- MgZnGe2As4 (I-4): r2SCAN+rVV10 bulk modulus 66 GPa
- MgCdZn₄O₆ (No. 8): MACE-MPA-0 (machine-learned potential) bulk modulus 116 GPa
- V₄MoCr₅ (No. 123): r²SCAN bulk modulus 148 GPa
- CrPt2In (P4/mmm): PBEsol bulk modulus 184 GPa
- CdZn₂S₃ (No. 36): r2SCAN+rVV10 bulk modulus 75 GPa
- SrCaMg₂Sn₂ (No. 164): r²SCAN bulk modulus 38 GPa
- NbGaN₂ (No. 156): PET-MAD-S 1.6 (machine-learned potential) bulk modulus 214 GPa
- Th4Sb3Te (Cmmm): r²SCAN bulk modulus 83 GPa